| Compound | Space group | System | Method | Remark | Result |
|---|---|---|---|---|---|
| ZrS2 | Fd-3m | - | DFT (PBEsol) | - | highest zone-centre vibration of the computed cell 327.5 cm⁻¹ |
| monoclinic PNO | Cc | - | GW (G₀W₀@r2SCAN) | - | calculated smallest direct gap 8.449 eV |
| non-crystalline TiO<sub>2</sub>–Bi<sub>2</sub>O<sub>3</sub> (94.7 mol% TiO<sub>2</sub>, 5.3 mol% Bi<sub>2</sub>O<sub>3</sub>) | - | - | r2SCAN+rVV10 | a learned potential made the glass | Cahill-Pohl minimum thermal conductivity at 300 K 1.1 W/(m K); Cahill-Pohl minimum thermal conductivity at high temperature 1.3 W/(m K); longitudinal speed of sound 5.84 km/s; transverse speed of sound 3.03 km/s |
| cubic In<sub>4</sub>LaBa | F-43m | - | r2SCAN meta-GGA | - | states at the Fermi level per eV per atom of its element (Ba 5d) 0.52; states at the Fermi level per eV per atom of its element (La 5d) 0.81; states at the Fermi level per eV per atom of its element (La 4f) 0.10; states at the Fermi level per eV per atom of its element (In 5s) 0.044; states at the Fermi level per eV per atom of its element (In 5p) 0.29 |
| orthorhombic C<sub>2</sub>N<sub>2</sub>H<sub>5</sub>Cl | Cmc2<sub>1</sub> | 2D form, 2 layers | HSE06+D3 | - | calculated smallest direct gap 5.749 eV |
| monoclinic MoTa<sub>2</sub>O<sub>6</sub> | C2/m | - | r2SCAN meta-GGA | - | magnetic moment 0.00 μB per atom |
| InPSe2S2 | P1 | - | r2SCAN+rVV10 | - | bulk over shear modulus 1.86; longitudinal sound speed 3.30 km/s; transverse sound speed 1.85 km/s; mean sound speed 2.06 km/s; Debye temperature 207 K; minimum lattice thermal conductivity 0.44 W/(m K) |
| monoclinic C<sub>10</sub>H<sub>6</sub>Ag<sub>2</sub>N<sub>10</sub>O<sub>6</sub> | C2/c | - | HSE06 hybrid DFT | - | calculated band gap 1.95 eV |
| ZnMn2SnO6 | R3 | - | r2SCAN+U and HSE06 | - | largest longitudinal e 0.46 C/m²; largest longitudinal d 3.5 pC/N; largest shear d 8.0 pC/N; size of hydrostatic d 0.1 pC/N; largest longitudinal g 25.1 mV m/N; largest thickness coupling k2 0.5 % |
| monoclinic Er(OH)2Cl | P21/m | - | r2SCAN+rVV10 | - | bulk over shear modulus 1.84; longitudinal sound speed 4.36 km/s; transverse sound speed 2.45 km/s; mean sound speed 2.73 km/s; Debye temperature 361 K; minimum lattice thermal conductivity 1.0 W/(m K) |
| tetragonal In<sub>2</sub>Au<sub>2</sub>Pd<sub>2</sub>ZrHf | P-4m2 | - | r2SCAN meta-GGA | - | states at the Fermi level per eV per atom of its element (Hf 5d) 0.72; states at the Fermi level per eV per atom of its element (Zr 4d) 0.91; states at the Fermi level per eV per atom of its element (Pd 4d) 0.20; states at the Fermi level per eV per atom of its element (Au 5d) 0.11; states at the Fermi level per eV per atom of its element (In 5s) 0.023; states at the Fermi level per eV per atom of its element (In 5p) 0.29 |
| Cu2MnSnSe2S2 | C2 | at 300 K | r2SCAN meta-GGA | - | lattice thermal conductivity (a) 4.7 W/(m K); lattice thermal conductivity (b) 4.7 W/(m K); lattice thermal conductivity (c) 5.0 W/(m K) |